At the r²SCAN+U level, Bi₂NiGaO₆ (R3, No. 146) (evaluated at temperature T = 300 K) shows a phonon thermal conductivity (κph) of 4.5 W/(m·K), a lattice thermal conductivity κl in the absence of isotopic disorder of 4.5 W/(m·K), a polycrystalline lattice thermal conductivity (100 nm grain size) of 2.8 W/(m·K), a lattice heat diffusivity of 1.6 mm²/s, a CV of 2.81 MJ/(m³ K) and an anharmonic phonon linewidth as a percentage of phonon frequency (weighted by heat capacity) of 3.6.

According to r2SCAN, MgSn(PO₄)₂ (C2/m, No. 12) (evaluated at temperature T = 600 K) has a lattice thermal conductivity κL in the a direction of 4.1 W/(m·K), a lattice thermal conductivity κl in the b direction of 5.1 W/(m·K) and a lattice thermal conductivity along the c axis of 2.8 W/(m·K).

At the r2SCAN level, K₃GeO₃(NH₂) (P1̄, No. 2) (evaluated at temperature T = 300 K) shows a phonon thermal conductivity (κph) of 1.5 W/(m·K), a lattice thermal conductivity κl in the absence of isotopic disorder of 1.5 W/(m·K), a polycrystalline lattice thermal conductivity (100 nm grain size) of 1.3 W/(m·K), a lattice heat diffusivity of 0.75 mm²/s, a CV of 1.99 MJ/(m³ K) and an anharmonic phonon linewidth as a percentage of phonon frequency (weighted by heat capacity) of 5.2.

According to r2SCAN, NiSiTe (Pca2₁, No. 29) (evaluated at temperature T = 600 K) (remark: metallic, and in good metals electrons carry most of the heat; the lattice part leaves out scattering by electrons, so may be too high) has a phonon thermal conductivity (κph) of 4.2 W/(m·K), a lattice thermal conductivity κl in the absence of isotopic disorder of 4.3 W/(m·K), a polycrystalline lattice thermal conductivity (100 nm grain size) of 3.0 W/(m·K), a lattice heat diffusivity of 1.9 mm²/s, a CV of 2.29 MJ/(m³ K) and an anharmonic phonon linewidth as a percentage of phonon frequency (weighted by heat capacity) of 1.4.

According to r²SCAN+U, MnPtF₆ (R3̄, No. 148) (evaluated at temperature T = 300 K) has a phonon thermal conductivity (κph) of 6.4 W/(m·K), a lattice thermal conductivity κl in the absence of isotopic disorder of 6.4 W/(m·K), a polycrystalline lattice thermal conductivity (100 nm grain size) of 4.9 W/(m·K), a lattice heat diffusivity of 2.5 mm²/s, a CV of 2.60 MJ/(m³ K) and an anharmonic phonon linewidth as a percentage of phonon frequency (weighted by heat capacity) of 3.0.

At the r2SCAN level, KNaReH9 (Pnma) (at 300 K) shows a phonon thermal conductivity (κph) of 2.1 W/(m·K), a lattice thermal conductivity κl in the absence of isotopic disorder of 2.1 W/(m·K), a polycrystalline lattice thermal conductivity (100 nm grain size) of 1.7 W/(m·K), a lattice heat diffusivity of 1.2 mm²/s, a CV of 1.78 MJ/(m³ K) and an anharmonic phonon linewidth as a percentage of phonon frequency (weighted by heat capacity) of 7.8.

According to r2SCAN, Sr₂ZnCoO₂Se₂ (P3m1, No. 156) (evaluated at temperature T = 600 K) has a lattice thermal conductivity κL in the a direction of 3.1 W/(m·K), a lattice thermal conductivity κl in the b direction of 3.1 W/(m·K) and a lattice thermal conductivity along the c axis of 1.5 W/(m·K).

At the r²SCAN+U level, CaMgCoF₆ (P3̄1c, No. 163) (evaluated at temperature T = 300 K) shows a phonon thermal conductivity (κph) of 6.1 W/(m·K), a lattice thermal conductivity κl in the absence of isotopic disorder of 6.1 W/(m·K), a polycrystalline lattice thermal conductivity (100 nm grain size) of 4.5 W/(m·K), a lattice heat diffusivity of 2.2 mm²/s, a CV of 2.74 MJ/(m³ K) and an anharmonic phonon linewidth as a percentage of phonon frequency (weighted by heat capacity) of 1.9.

At the r2SCAN level, Mg3P2 (P42/nmc) (at 600 K) shows a phonon thermal conductivity (κph) of 2.6 W/(m·K), a lattice thermal conductivity κl in the absence of isotopic disorder of 2.6 W/(m·K), a polycrystalline lattice thermal conductivity (100 nm grain size) of 2.1 W/(m·K), a lattice heat diffusivity of 1.4 mm²/s, a CV of 1.84 MJ/(m³ K) and an anharmonic phonon linewidth as a percentage of phonon frequency (weighted by heat capacity) of 3.8.

At the r²SCAN+U level, MgMo2O2(PO4)2 (P-1) (at 300 K) shows a phonon thermal conductivity (κph) of 6.3 W/(m·K), a lattice thermal conductivity κl in the absence of isotopic disorder of 6.3 W/(m·K), a polycrystalline lattice thermal conductivity (100 nm grain size) of 4.7 W/(m·K), a lattice heat diffusivity of 2.7 mm²/s, a CV of 2.31 MJ/(m³ K) and an anharmonic phonon linewidth as a percentage of phonon frequency (weighted by heat capacity) of 1.8.

According to r²SCAN+U, MnPtTeO6 (P-31c) (at 300 K) has a phonon thermal conductivity (κph) of 13 W/(m·K), a lattice thermal conductivity κl in the absence of isotopic disorder of 13 W/(m·K), a polycrystalline lattice thermal conductivity (100 nm grain size) of 7.5 W/(m·K), a lattice heat diffusivity of 5.1 mm²/s, a CV of 2.57 MJ/(m³ K) and an anharmonic phonon linewidth as a percentage of phonon frequency (weighted by heat capacity) of 0.81.

According to r²SCAN+rVV10, CaAgBi (P6₃mc, No. 186) (evaluated at temperature T = 300 K) has a phonon thermal conductivity (κph) of 1.8 W/(m·K), a lattice thermal conductivity κl in the absence of isotopic disorder of 1.8 W/(m·K), a polycrystalline lattice thermal conductivity (100 nm grain size) of 1.3 W/(m·K), a lattice heat diffusivity of 1.2 mm²/s, a CV of 1.55 MJ/(m³ K) and an anharmonic phonon linewidth as a percentage of phonon frequency (weighted by heat capacity) of 2.4.

At the r2SCAN level, MnSc2HfS6 (R3) (at 300 K) shows a phonon thermal conductivity (κph) of 2.6 W/(m·K), a lattice thermal conductivity κl in the absence of isotopic disorder of 2.6 W/(m·K), a polycrystalline lattice thermal conductivity (100 nm grain size) of 1.8 W/(m·K), a lattice heat diffusivity of 1.4 mm²/s, a CV of 1.81 MJ/(m³ K) and an anharmonic phonon linewidth as a percentage of phonon frequency (weighted by heat capacity) of 2.7.

According to r²SCAN+U, SrNi(SeO4)2 (R-3) (at 300 K) has a phonon thermal conductivity (κph) of 1.6 W/(m·K), a lattice thermal conductivity κl in the absence of isotopic disorder of 1.6 W/(m·K), a polycrystalline lattice thermal conductivity (100 nm grain size) of 1.5 W/(m·K), a lattice heat diffusivity of 0.67 mm²/s, a CV of 2.42 MJ/(m³ K) and an anharmonic phonon linewidth as a percentage of phonon frequency (weighted by heat capacity) of 3.9.

According to r2SCAN, Y₆TeO₁₂ (R3̄, No. 148) (evaluated at temperature T = 300 K) has a lattice thermal conductivity κL in the a direction of 5.8 W/(m·K), a lattice thermal conductivity κl in the b direction of 5.8 W/(m·K) and a lattice thermal conductivity along the c axis of 7.6 W/(m·K).

According to r2SCAN, Mg3Al2N4 (C2/c) (at 300 K) has a lattice thermal conductivity κL in the a direction of 8.5 W/(m·K), a lattice thermal conductivity κl in the b direction of 8.9 W/(m·K) and a lattice thermal conductivity along the c axis of 10 W/(m·K).